Formula	Space group	Functional	Remark	Direct absorption onset at α = 1 μm⁻¹ [eV]	Calculated E_onset − Eg [eV]	Direct absorption onset at α = 10 μm⁻¹ [eV]	Direct absorption coefficient at 589 nm [per μm]	Ideal solar conversion efficiency of a 0.5 micron thick PV cell without phonon-assisted absorption [%]
Rb4Pm3HoS8	R-3m	r2SCAN+rVV10 shifted to the HSE06 gap	4f levels left out	3.60	0.49	3.75	0.00	0.9
Gd2Ge2O7	P-1, #2	r2SCAN shifted to the HSE06 gap	-	5.61	0.33	6.28	0.00	0.0
ThSrNa2F8	I-4m2, #119	r2SCAN shifted to the HSE06 gap	-	9.32	0.33	9.47	0.00	0.0
C3H10NO3P	P2_1, #4	r2SCAN+rVV10 shifted to the HSE06 gap	-	7.70	0.23	8.46	0.00	0.0
PbMg2Cl6	P-31m	r2SCAN+rVV10 shifted to the HSE06 gap	-	5.31	0.05	5.39	0.00	0.0
C12H24INaO6	R-3	r2SCAN+rVV10 shifted to the HSE06 gap	-	5.82	0.09	5.92	0.00	0.0
ZnSrF4	I4/mcm, #140	r2SCAN shifted to the HSE06 gap	-	8.25	1.36	8.60	0.00	0.0
RbLiMgB4H16	Aea2, #41	r2SCAN shifted to the HSE06 gap	-	8.18	0.41	8.47	0.00	0.0
TiMnBa2O6	R-3m, #166	r2SCAN+U shifted to the HSE06 gap	-	3.17	0.17	3.43	0.00	3.1
HgCuLi2F6	P2_1/c, #14	r2SCAN shifted to the HSE06 gap	-	4.13	0.05	5.74	0.00	0.0
C5H6O7U	P21	r2SCAN+rVV10 shifted to the HSE06 gap	-	4.61	0.09	4.80	0.00	0.0
GaAgP2O7	P2_1/c, #14	r2SCAN shifted to the HSE06 gap	-	5.90	0.96	7.59	0.00	0.0
C10H9BrClNO2	P2_1, #4	r2SCAN+rVV10 shifted to the HSE06 gap	-	4.91	0.00	5.03	0.00	0.0
Ta12MoO33	C2	r2SCAN shifted to the HSE06 gap	-	4.76	1.03	5.14	0.00	0.0
USc6O12	R-3, #148	r2SCAN shifted to the HSE06 gap	-	4.23	0.31	4.93	0.00	0.0
Y3LiSi2O8F2	C2/c, #15	r2SCAN shifted to the HSE06 gap	-	7.47	0.31	7.99	0.00	0.0